Q: What does r²SCAN give for Na2MnO2 in P-1?
A: The volume of the unit cell (10 atoms) is 136.6 Å³ and the volume per atom is 13.66 Å³.

Q: What does r²SCAN give for K<sub>2</sub>NaIrO<sub>6</sub> in Fm-3m, no. 225?
A: The unit-cell volume is 567.2 Å³ and the number of formula units Z is 4.

Q: What does MACE-MPA-0 (machine-learned potential) give for PtRhCo<sub>2</sub> in R-3m, no. 166?
A: The cell volume V (hexagonal axes) is 160.4 Å³ and the number of atoms in the cell is 12.

Task: estimate the r²SCAN result for LaBiSb<sub>4</sub> in P2<sub>1</sub>/m, no. 11.
Answer: unit-cell volume 391.1 Å³ and number of formula units Z 2

Task: estimate the PBEsol result for CrMoO<sub>6</sub> in P4mm, no. 99 (remark: doubtful: it relaxed to a cell whose proportions differ from the given one's by over 8%).
Answer: conventional cell volume 107.3 Å³ and number of formula units Z 1

Q: What does r²SCAN give for PdAuIn2 in Immm?
A: The volume of the unit cell (Z = 2) is 149.3 Å³.

Task: estimate the r²SCAN result for RuPI in P2<sub>1</sub>3, no. 198.
Answer: cell volume V (12 atoms) 228.4 Å³

Task: estimate the PET-MAD-S 1.6 (machine-learned potential) result for GeSi7 in P3m1.
Answer: cell volume V (8 atoms) 163.9 Å³